First-principles data

When RhSbAs (P21/c) is calculated with r2SCAN, the hole mass (at 4° from c) is 0.26 m_e, the hole mass (along b) is 0.38 m_e and the hole mass (at 4° from the normal to the bc plane) is 1.1 m_e.
When Cs2CuAuBr2Cl4 (I4/mmm) is calculated with r²SCAN+rVV10, the hole mass (in the ab plane) is 0.31 m_e and the hole mass (along c) is 0.85 m_e.
We ran r²SCAN+rVV10 on LaCuSe2 (P21/c) and found that its hole mass (along b) is 0.22 m_e, its hole mass (normal to the bc plane) is 2.0 m_e and its hole mass (along c) is 5.2 m_e.
When Rb2AgF6 (I4/mmm) is calculated with r2SCAN, the hole mass (in the ab plane) is 29 m_e and the hole mass (along c) is 30 m_e.
We ran r²SCAN+rVV10 on Bi3AuS5 (C2/m) and found that its hole mass (at 17° from [101]) is 0.26 m_e, its hole mass (along b) is 0.35 m_e and its hole mass (at 8° from [10−1]) is 0.49 m_e.
When RbGaSiO4 (P31c) is calculated with r2SCAN, the hole mass (in the ab plane) is 7.9 m_e and the hole mass (along c) is 1.7 m_e.
We ran r²SCAN+rVV10 on Rb6Cl5F (C2/m) and found that its hole mass (along [10−1]) is 4.5 m_e, its hole mass (along b) is 5.8 m_e and its hole mass (along [101]) is 6.6 m_e.
We ran r²SCAN+U+rVV10 on Fe2SnBr8 (C2/m) and found that its hole mass (at 18° from a) is 1.1 m_e, its hole mass (at 18° from the normal to the ab plane) is 4.5 m_e and its hole mass (along b) is 5.3 m_e.
When C14H14O2 (P-1) is calculated with r²SCAN+rVV10, the hole mass (at 8° from a) is 2.5 m_e, the hole mass (at 20° from [110]) is 11 m_e and the hole mass (at 17° from the normal to the ab plane) is 24 m_e.
When TlNdS2 (R-3m) is calculated with r²SCAN+rVV10, the hole mass (in the ab plane) is 0.50 m_e and the hole mass (along c) is 0.23 m_e.
We ran r2SCAN on KBaTaO4 (I4mm) and found that its hole mass (in the ab plane) is 1.8 m_e and its hole mass (along c) is 7.3 m_e.
We ran r²SCAN+U on NaCr(SO4)2 (C2/m) and found that its hole mass (along a) is 4.1 m_e and its hole mass (along b) is 6.9 m_e.
We ran r²SCAN+rVV10 on C7H19Cl2CuN3 (P-1) and found that its hole mass (at 9° from a) is 29 m_e and its hole mass (at 9° from the normal to the ac plane) is 44 m_e.
When Rb3Hg2ZnF9 (P-3m1) is calculated with r2SCAN, the hole mass (in the ab plane) is 1.0 m_e and the hole mass (along c) is 1.0 m_e.
We ran r²SCAN+rVV10 on Sr4SbTe2Br (I4/mmm) and found that its hole mass (in the ab plane) is 0.51 m_e and its hole mass (along c) is 0.93 m_e.
When CaAl2F8 (C2/c) is calculated with r2SCAN, the hole mass (along b) is 3.9 m_e, the hole mass (at 3° from [10−1]) is 10 m_e and the hole mass (at 10° from [101]) is 16 m_e.
When rubidium neodymium tetraphosphate (RbNdP4O12) (P21/c) is calculated with r2SCAN, the hole mass (at 7° from a) is 18 m_e and the hole mass (along b) is 38 m_e.
When Ca2PtIrO6 (C2/m) is calculated with r2SCAN, the hole mass (at 2° from the normal to the ab plane) is 1.4 m_e and the hole mass (along b) is 1.6 m_e.
We ran r²SCAN+rVV10 on HgCr2O7 (P32) and found that its hole mass (in the ab plane) is 2.5 m_e and its hole mass (along c) is 13 m_e.
We ran r²SCAN+rVV10 on Mg(HSO4)2·H2O (P21/c) and found that its hole mass (along b) is 9.6 m_e and its hole mass (along a) is 17 m_e.
When CsSn2MoF8 (P-1) is calculated with r²SCAN+U, the hole mass (at 22° from the normal to the ac plane) is 1.8 m_e, the hole mass (at 7° from c) is 3.0 m_e and the hole mass (at 19° from [110]) is 9.4 m_e.
We ran r2SCAN on AgRhS2 (R-3m) and found that its hole mass (in the ab plane) is 1.7 m_e and its hole mass (along c) is 0.90 m_e.
When Cu3TeS3Br (R3m) is calculated with r2SCAN, the hole mass (in the ab plane) is 1.3 m_e and the hole mass (along c) is 1.9 m_e.
When Y2I2Cl (C2/m) is calculated with r²SCAN+rVV10, the hole mass (along b) is 7.2 m_e, the hole mass (along a) is 9.5 m_e and the hole mass (normal to the ab plane) is 30 m_e.
When Na2CoGaO4 (R-3m) is calculated with r²SCAN+U, the hole mass (in the ab plane) is 3.6 m_e and the hole mass (along c) is 15 m_e.
When AgCr3O8 (C2/m) is calculated with r²SCAN+U, the hole mass (at 11° from the normal to the bc plane) is 3.7 m_e, the hole mass (at 11° from c) is 6.5 m_e and the hole mass (along b) is 8.4 m_e.
We ran r²SCAN+rVV10 on KEuPS4 (P21/m) and found that its hole mass (along b) is 20 m_e.
We ran r2SCAN on CdGa4As4Se (R3m) and found that its hole mass (in the ab plane) is 0.34 m_e and its hole mass (along c) is 2.5 m_e.
We ran r2SCAN on monoclinic barium carbonate (P21/m) and found that its hole mass (along b) is 2.1 m_e, its hole mass (at 20° from the normal to the bc plane) is 2.3 m_e and its hole mass (at 20° from c) is 11 m_e.
We ran r2SCAN on YBiGeO5 (Pbca) and found that its hole mass (along b) is 4.1 m_e, its hole mass (along a) is 5.6 m_e and its hole mass (along c) is 6.0 m_e.
We ran r2SCAN on Li2ZnS2 (P3m1) and found that its hole mass (in the ab plane) is 2.3 m_e and its hole mass (along c) is 0.38 m_e.
We ran r2SCAN on Sr3Sc2O6 (I4/mmm) and found that its hole mass (in the ab plane) is 0.90 m_e.